Computed values

Calculations on hexagonal ZnSrOTe in P63mc with r²SCAN (remark: doubtful: two programs disagree under PBEsol) yield a Δn (ne − no) of -0.306.